Calculated properties

CsCd$_{4}$As$_{3}$ (space group No. 123) was studied in r2SCAN, where its bulk modulus equals 30 GPa, its shear modulus equals 16 GPa and its Young's modulus equals 41 GPa.